Simulation summary

According to PBEsol + spin-orbit coupling, super-Cmcm InSb has a ħΩ_p of 5.8 eV, an RMS Fermi speed of 1.00 ×10⁶ m/s, a density of states at the Fermi level for both spins of 0.35 per eV per atom, an electron-phonon interaction constant λ$_{el}$-ph of 0.61, a λ$_{tr}$ of 0.62 and an energy below which phonons contribute 50% of the transport coupling constant λ$_{tr}$ of 7.8 meV.

According to PBEsol + spin-orbit coupling, Ca$_2$ZrIr$_3$ intermetallic (P6$_3$/mmc, #194) has a ħΩ_p of 2.6 eV, an RMS Fermi speed of 0.24 ×10⁶ m/s, a logarithmic average phonon frequency ω$_{log}$ of 9.0 meV, a λ-weighted rms phonon frequency √⟨ω²⟩ of 11 meV, a product λ⟨ω²⟩ of electron-phonon coupling strength and mean-square phonon energy of 160 meV² and a phonon energy ħω where cumulative λ(ω) reaches λ/2 of 7.8 meV.

According to r2SCAN meta-GGA, the scandium hafnium nitride ScHfN$_2$ (P4/mmm, #123) has a plasma frequency along the a axis of 7.0 eV and a Drude plasma energy ħω_p in the c direction of 6.7 eV.

According to r2SCAN meta-GGA, Ge3 N1 Zr5 (P6$_3$/mcm, #193) has a ħΩ_p of 2.6 eV, an RMS Fermi speed of 0.34 ×10⁶ m/s, a density of states at the Fermi level for both spins of 0.39 per eV per atom, an electron-phonon interaction constant λ$_{el}$-ph of 0.40, a λ$_{tr}$ of 0.42 and an energy below which phonons contribute 50% of the transport coupling constant λ$_{tr}$ of 16 meV.

According to r2SCAN meta-GGA, the calcium nickel phosphide CaNi$_2$P$_2$ (I4/mmm, #139) has a plasma frequency along the a axis of 4.4 eV and a Drude plasma energy ħω_p in the c direction of 5.3 eV.

According to r2SCAN meta-GGA, the niobium palladium silicide NbPdSi (Pnma, #62) has a ħΩ_p of 2.8 eV, an RMS Fermi speed of 0.29 ×10⁶ m/s, a density of states at the Fermi level for both spins of 0.57 per eV per atom, an electron-phonon interaction constant λ$_{el}$-ph of 0.55, a λ$_{tr}$ of 0.55 and an energy below which phonons contribute 50% of the transport coupling constant λ$_{tr}$ of 17 meV.

According to r2SCAN meta-GGA, the thorium ruthenium silicide ThRuSi$_3$ (I4mm, #107) has a ħΩ_p of 3.7 eV, an RMS Fermi speed of 0.54 ×10⁶ m/s, a density of states at the Fermi level for both spins of 0.32 per eV per atom, an electron-phonon interaction constant λ$_{el}$-ph of 0.37, a λ$_{tr}$ of 0.35 and an energy below which phonons contribute 50% of the transport coupling constant λ$_{tr}$ of 19 meV.

According to PBEsol + spin-orbit coupling, Sr2Au3ZnGe4 (P-4m2) has a plasma frequency along the a axis of 4.9 eV and a Drude plasma energy ħω_p in the c direction of 3.1 eV.